cubic Ca6GeO8 (Fm-3m) by r2SCAN → conventional cell volume (Z = 4) 837.8 Å³
In7NP6 (Imm2) by PBEsol → unit cell volume 664.3 Å³, number of atoms in the cell 28, volume per atom 23.73 Å³
InGa3As4 (P-43m) by HSE06 → cell volume 193.8 Å³, number of formula units Z 1, volume per atom 24.22 Å³
cubic TaRu2Zn (Fm-3m) by r2SCAN → unit cell volume (Z = 4) 231.7 Å³
tetragonal NiRu (P4/mmm) by PBE → unit-cell volume 24.82 Å³, number of atoms in the cell 2
Ba2TiSnO6 (Amm2) by rigid-ion Morse (force field) (remark: doubtful) → unit cell volume (20 atoms) 268.8 Å³
rhombohedral Pd3In2S2 (R-3m) by r2SCAN → cell volume (hexagonal axes, 21 atoms) 398.0 Å³
orthorhombic TaW5 (Cmmm) by HISS → conventional cell volume (Z = 2) 192.1 Å³
beta-acetonitrile (C2H3N) (Cmc21) by rVV10 → cell volume V (Z = 4) 228.6 Å³, volume per atom 9.525 Å³
orthorhombic FeCoRhSbAs4 (Cmc21) by r2SCAN+rVV10 → volume of the unit cell (32 atoms) 545.0 Å³
orthorhombic P2O (Cmce) by rev-vdW-DF2 → conventional cell volume (12 atoms) 211.2 Å³, volume per atom 17.60 Å³
monoclinic Pb2Cd2S3Te (Pm) by MACE-MPA-0 (machine-learned potential) → volume of the conventional unit cell 257.4 Å³, number of formula units Z 1
monoclinic GeSbTe3 (P21/m) by r2SCAN+rVV10 → unit cell volume (10 atoms) 302.8 Å³
trigonal CdSn2Se3 (P-3m1) by r2SCAN → unit cell volume 155.5 Å³, number of formula units Z 1
tetragonal MgAg2PbSe4 (I-42m) by r2SCAN → volume of the unit cell (16 atoms) 451.3 Å³
LaFeSnO5 (P21/c) by r2SCAN+U+rVV10 → unit-cell volume (32 atoms) 470.4 Å³, volume per atom 14.70 Å³
trigonal Hf2ZrC3 (P-3m1) by PBEsol → unit cell volume 74.31 Å³, number of atoms in the cell 6
tetragonal Ba2CoNbO6 (I4/mmm) by r2SCAN+U → unit-cell volume (20 atoms) 266.4 Å³, volume per atom 13.32 Å³
cubic titanium (Im-3m) by WC → conventional cell volume (2 atoms) 33.16 Å³
beta-Rh2As by r2SCAN → volume of the unit cell 172.2 Å³, number of formula units Z 4, volume per atom 14.35 Å³
Cs2KInF4 (Cm) by HSE06 → conventional cell volume (16 atoms) 413.0 Å³, volume per atom 25.81 Å³
tetragonal MgPt2Al (P4/mmm) by PBEsol → volume of the conventional unit cell (4 atoms) 59.45 Å³
tetragonal CuPdTe (P4/nmm) by PBEsol → unit cell volume (Z = 2) 102.8 Å³
Cs2AgF4 (Cmce) by LDA → conventional cell volume 529.8 Å³, number of atoms in the cell 28, volume per atom 18.92 Å³